Computed values

r2SCAN meta-GGA gives Al2 Ca1 Ge2 O8 (space group P-3, No. 147) a mean Bader atomic volume of calcium of 12.4 Å^3, a mean Bader atomic volume of aluminum of 3.5 Å^3, a mean Bader atomic volume of germanium of 7.8 Å^3 and a mean Bader atomic volume of oxygen of 17.1 Å^3.
r2SCAN meta-GGA gives Ga2 Hf6 Ir1 (space group P-62m, No. 189) a mean Bader atomic volume of hafnium of 17.4 Å^3, a mean Bader atomic volume of iridium of 26.4 Å^3 and a mean Bader atomic volume of gallium of 23.4 Å^3.
r2SCAN meta-GGA gives Ca3 S4 Y1 (space group Cmmm, No. 65) a mean Bader atomic volume of calcium of 13.2 Å^3, a mean Bader atomic volume of yttrium of 15.3 Å^3 and a mean Bader atomic volume of sulfur of 31.0 Å^3.
r2SCAN+rVV10 predicts that Au1 K5 P2 (space group P63/mmc, No. 194) has a mean Bader atomic volume of potassium of 24.6 Å^3, a mean Bader atomic volume of gold of 35.6 Å^3 and a mean Bader atomic volume of phosphorus of 46.9 Å^3.
r2SCAN meta-GGA predicts that Ga1 Mn2 Ni9 (space group P4/mmm, No. 123) has a mean Bader atomic volume of manganese of 10.0 Å^3, a mean Bader atomic volume of nickel of 11.4 Å^3 and a mean Bader atomic volume of gallium of 10.9 Å^3.
r2SCAN meta-GGA gives YNi2Ge2 (space group P4/nmm) a mean Bader atomic volume of yttrium of 14.9 Å^3, a mean Bader atomic volume of nickel of 14.4 Å^3 and a mean Bader atomic volume of germanium of 17.5 Å^3.
r2SCAN meta-GGA gives Ca2Ir2Ge (space group C2/c) a mean Bader atomic volume of calcium of 13.8 Å^3, a mean Bader atomic volume of iridium of 28.2 Å^3 and a mean Bader atomic volume of germanium of 19.9 Å^3.
r2SCAN meta-GGA predicts that As3 Sc2 Zr1 (space group Pnma, No. 62) has a mean Bader atomic volume of scandium of 11.0 Å^3, a mean Bader atomic volume of zirconium of 14.4 Å^3 and a mean Bader atomic volume of arsenic of 28.6 Å^3.
r2SCAN meta-GGA predicts that Al2 Cu1 Se4 (space group I-42m, No. 121) has a mean Bader atomic volume of copper of 15.0 Å^3, a mean Bader atomic volume of aluminum of 6.3 Å^3 and a mean Bader atomic volume of selenium of 34.0 Å^3.
r2SCAN+rVV10 predicts that Na2MnNpTe4 (space group P2/m) has a mean Bader atomic volume of sodium of 10.2 Å^3, a mean Bader atomic volume of manganese of 14.5 Å^3, a mean Bader atomic volume of neptunium of 22.7 Å^3 and a mean Bader atomic volume of tellurium of 45.6 Å^3.
r2SCAN+rVV10 gives As2 Cs1 Ga1 Zn1 (space group C2/m, No. 12) a mean Bader atomic volume of cesium of 38.9 Å^3, a mean Bader atomic volume of zinc of 15.0 Å^3, a mean Bader atomic volume of gallium of 17.2 Å^3 and a mean Bader atomic volume of arsenic of 32.9 Å^3.
r2SCAN meta-GGA predicts that Pt4Au (space group Immm) has a mean Bader atomic volume of platinum of 15.7 Å^3 and a mean Bader atomic volume of gold of 15.7 Å^3.
r2SCAN meta-GGA predicts that LaAg2F6 (space group C2/m) has a mean Bader atomic volume of silver of 18.8 Å^3, a mean Bader atomic volume of lanthanum of 18.4 Å^3 and a mean Bader atomic volume of fluorine of 15.6 Å^3.
r2SCAN meta-GGA predicts that Au2 Cu4 Pt3 (space group C2/m, No. 12) has a mean Bader atomic volume of platinum of 17.2 Å^3, a mean Bader atomic volume of copper of 10.5 Å^3 and a mean Bader atomic volume of gold of 17.0 Å^3.
r2SCAN+rVV10 gives Mn1 S1 Te1 (space group P3m1, No. 156) a mean Bader atomic volume of manganese of 10.7 Å^3, a mean Bader atomic volume of tellurium of 30.4 Å^3 and a mean Bader atomic volume of sulfur of 24.5 Å^3.
r2SCAN meta-GGA gives C2 N1 V6 (space group P-3m1, No. 164) a mean Bader atomic volume of vanadium of 10.7 Å^3, a mean Bader atomic volume of carbon of 10.6 Å^3 and a mean Bader atomic volume of nitrogen of 9.9 Å^3.
r2SCAN meta-GGA predicts that Ca7Sb3N2 (space group Cmmm) has a mean Bader atomic volume of calcium of 14.4 Å^3, a mean Bader atomic volume of antimony of 50.3 Å^3 and a mean Bader atomic volume of nitrogen of 19.2 Å^3.
r2SCAN meta-GGA gives Na2Al2Si3O10·2H2O (space group Fdd2) a mean Bader atomic volume of sodium of 8.7 Å^3, a mean Bader atomic volume of aluminum of 3.5 Å^3, a mean Bader atomic volume of hydrogen of 2.2 Å^3, a mean Bader atomic volume of silicon of 2.7 Å^3 and a mean Bader atomic volume of oxygen of 18.6 Å^3.
r2SCAN meta-GGA predicts that Ag2 Ba1 P2 (space group I4/mmm, No. 139) has a mean Bader atomic volume of barium of 24.5 Å^3, a mean Bader atomic volume of silver of 19.5 Å^3 and a mean Bader atomic volume of phosphorus of 21.7 Å^3.
r2SCAN meta-GGA gives Cr1 Pa1 S4 Tl2 (space group P2/m, No. 10) a mean Bader atomic volume of thallium of 29.5 Å^3, a mean Bader atomic volume of chromium of 12.1 Å^3, a mean Bader atomic volume of protactinium of 19.3 Å^3 and a mean Bader atomic volume of sulfur of 26.4 Å^3.
r2SCAN meta-GGA predicts that Ca3 Pd1 Pt8 (space group R3m, No. 160) has a mean Bader atomic volume of calcium of 12.4 Å^3, a mean Bader atomic volume of palladium of 18.9 Å^3 and a mean Bader atomic volume of platinum of 20.1 Å^3.
r2SCAN+rVV10 gives Ba1 Sb1 Sr1 (space group P4/nmm, No. 129) a mean Bader atomic volume of barium of 34.2 Å^3, a mean Bader atomic volume of strontium of 23.8 Å^3 and a mean Bader atomic volume of antimony of 58.2 Å^3.
r2SCAN+rVV10 gives C5H8Cl3MnNO (space group P21/c, No. 14) a mean Bader atomic volume of nitrogen of 13.5 Å^3, a mean Bader atomic volume of hydrogen of 4.6 Å^3, a mean Bader atomic volume of manganese of 10.9 Å^3, a mean Bader atomic volume of carbon of 11.0 Å^3, a mean Bader atomic volume of oxygen of 17.6 Å^3 and a mean Bader atomic volume of chlorine of 30.5 Å^3.
r2SCAN+rVV10 predicts that Al1 C3 Cl6 N3 (space group P-1, No. 2) has a mean Bader atomic volume of aluminum of 4.5 Å^3, a mean Bader atomic volume of carbon of 5.6 Å^3, a mean Bader atomic volume of nitrogen of 14.3 Å^3 and a mean Bader atomic volume of chlorine of 31.8 Å^3.
r2SCAN+U+rVV10 predicts that Cl6 Cu1 Rb1 V1 (space group C2, No. 5) has a mean Bader atomic volume of rubidium of 28.5 Å^3, a mean Bader atomic volume of copper of 10.8 Å^3, a mean Bader atomic volume of vanadium of 9.4 Å^3 and a mean Bader atomic volume of chlorine of 30.1 Å^3.
r2SCAN meta-GGA gives Ag1 Pd3 Sb8 (space group R-3, No. 148) a mean Bader atomic volume of palladium of 19.9 Å^3, a mean Bader atomic volume of silver of 20.4 Å^3 and a mean Bader atomic volume of antimony of 25.6 Å^3.
r2SCAN+rVV10 gives C13H19ClGeN2 (space group P-1, No. 2) a mean Bader atomic volume of nitrogen of 12.3 Å^3, a mean Bader atomic volume of hydrogen of 6.6 Å^3, a mean Bader atomic volume of germanium of 22.1 Å^3, a mean Bader atomic volume of carbon of 9.4 Å^3 and a mean Bader atomic volume of chlorine of 32.8 Å^3.
r2SCAN+U predicts that Cr1 O6 V2 (space group P42/mnm, No. 136) has a mean Bader atomic volume of chromium of 7.5 Å^3, a mean Bader atomic volume of vanadium of 6.4 Å^3 and a mean Bader atomic volume of oxygen of 11.3 Å^3.
r2SCAN meta-GGA predicts that CaMgMo2O8 (space group I-4m2) has a mean Bader atomic volume of calcium of 11.1 Å^3, a mean Bader atomic volume of magnesium of 5.5 Å^3, a mean Bader atomic volume of molybdenum of 10.7 Å^3 and a mean Bader atomic volume of oxygen of 15.8 Å^3.
r2SCAN meta-GGA gives Au3 Pd3 Ti2 (space group R32, No. 155) a mean Bader atomic volume of titanium of 10.0 Å^3, a mean Bader atomic volume of palladium of 17.1 Å^3 and a mean Bader atomic volume of gold of 19.4 Å^3.
r2SCAN meta-GGA gives Ru5 Sc6 (space group Immm, No. 71) a mean Bader atomic volume of scandium of 11.2 Å^3 and a mean Bader atomic volume of ruthenium of 25.5 Å^3.
r2SCAN+rVV10 gives bismuthinite (Bi2S3) (space group Pnma) a mean Bader atomic volume of bismuth of 22.6 Å^3 and a mean Bader atomic volume of sulfur of 26.8 Å^3.